crystal & functional & remark & refractive index n at λ = 633 nm \\
\hline
amorphous Si57C28N15 (density 2.334 g/cm³) & r2SCAN with HSE06's shift & a learned potential made the glass; this method failed a lab check: refractive index & 3.002 \\
amorphous 72.6SnO2·27.4In2O3 & r2SCAN with HSE06's shift & a learned potential made the glass & 2.088 \\
amorphous Si26B31N13H30 (density 1.733 g/cm³) & r2SCAN with HSE06's shift & a learned potential made the glass; this method failed a lab check: refractive index & 2.643 \\
amorphous C52Si24H19O5 (density 2.405 g/cm³) & r2SCAN with HSE06's shift & a learned potential made the glass; this method failed a lab check: refractive index & 2.824 \\
amorphous 67.5ZnO-14.5Ga2O3-6In2O3-12SnO2 (mol%) & r2SCAN with HSE06's shift & a learned potential made the glass & 2.039 \\
amorphous 72ZnO·28SnO2 & r2SCAN with HSE06's shift & a learned potential made the glass & 2.066 \\
amorphous Si65N18O9C8 (density 2.671 g/cm³) & r2SCAN with HSE06's shift & a learned potential made the glass; this method failed a lab check: refractive index & 3.241 \\